formula; space group; theory; result
FeCo8; I4/mmm; EAM (force field); "conventional cell volume (Z = 2) 201.6 Å³; volume per atom 11.20 Å³"
MgSnO2; P4mm, tetragonal; PBE+D3(BJ); "conventional cell volume 68.17 Å³; number of atoms in the cell 4"
Ag2MgSiS4; Pc; r2SCANh; volume of the unit cell (16 atoms) 347.4 Å³
ThRhSi; I41md, tetragonal; DFT (r2SCAN); "volume of the unit cell 250.2 Å³; number of atoms in the cell 12"
Co3Si; I4/mmm, tetragonal; SevenNet-0 (machine-learned potential); cell volume (8 atoms) 85.55 Å³
Mg6Te5Se; C2/m, monoclinic; DFT-PBEsol; "cell volume V 595.6 Å³; number of formula units Z 2; volume per atom 24.82 Å³"
BAlNP; Pmc21; DFT (r2SCAN); unit cell volume (Z = 2) 85.78 Å³
WOsB; Ima2, orthorhombic; DFT (r2SCAN); "cell volume 140.4 Å³; number of formula units Z 4"
Hf2GeTiO8; Pmm2, orthorhombic; DFT-PBEsol; cell volume (12 atoms) 124.8 Å³
InGa2Al3N6; Pm, monoclinic; DFT (r2SCAN); "unit-cell volume 138.2 Å³; number of atoms in the cell 12"
TaPtS3Se; P3m1, trigonal; HSE06+D3(BJ); unit cell volume (6 atoms) 111.2 Å³
Sn2TeSe; P-6m2, hexagonal; DFT-PBEsol; "conventional cell volume 115.4 Å³; number of formula units Z 1; volume per atom 28.86 Å³"